Simulation summary

LiO (P42/mmc, #131) / BLYP / unit cell volume (4 atoms) 45.64 Å³ / volume per atom 11.41 Å³
beta-HgS (F-43m, #216) / PBEsol / volume of the unit cell (Z = 4) 203.7 Å³
GeSeS (P21/c, #14) / r²SCAN+rVV10 / unit cell volume 308.9 Å³ / number of formula units Z 4
Li15Y3Cu2 (P4/mmm, #123) / r2SCAN / cell volume 428.6 Å³ / number of atoms in the cell 20
RbPbBr3 (Pnma) / PBEsol / unit cell volume (Z = 4) 693.1 Å³ / volume per atom 34.66 Å³
HfZrCo2B6 (C2/m, #12) / PBEsol / volume of the unit cell (40 atoms) 362.7 Å³
AuAg4 (Ccce, #68) / PBEsol / unit cell volume 373.0 Å³ / number of atoms in the cell 20 / volume per atom 18.65 Å³
Zr4SiGe3Te2Se2 (Fmm2, #42) / MACE-MPA-0 (machine-learned potential) (remark: doubtful: it relaxed to a cell whose proportions differ from the given one's by over 8%) / unit cell volume 973.4 Å³ / number of formula units Z 4
Ga4AlAs5 (Cm, #8) / GFN1-xTB (tight binding) / volume of the conventional unit cell 471.2 Å³ / number of formula units Z 2 / volume per atom 23.56 Å³
CaCuRhO4 (Imma, #74) / r2SCAN / volume of the conventional unit cell 341.3 Å³ / number of formula units Z 4 / volume per atom 12.19 Å³
CuBeBr3 (P42/mnm, #136) / r²SCAN+rVV10 / cell volume (Z = 4) 481.6 Å³ / volume per atom 24.08 Å³
Rb2RhCl6 (Fm-3m, #225) / r²SCAN+rVV10 / cell volume V 924.8 Å³ / number of formula units Z 4